* amorphous Ta2O5, Be on Ta's site: hybrid DFT (HSE06) (remark: this method failed its lab check; a learned potential made the glass) standard deviation over sites of the transition level above valence band (-1/-2) 0.45 eV, standard deviation over sites of the transition level above valence band (-2/-3) 0.17 eV, standard deviation over sites of the transition level above valence band (-1/-3) 0.22 eV
* non-crystalline HfO₂, holes trapped by the film itself: hybrid DFT (HSE06) (remark: this method failed its lab check; a learned potential made the glass) standard deviation over sites of the transition level above valence band (+2/+1) 0.43 eV, standard deviation over sites of the transition level above valence band (+1/0) 0.14 eV, standard deviation over sites of the transition level above valence band (+2/0) 0.25 eV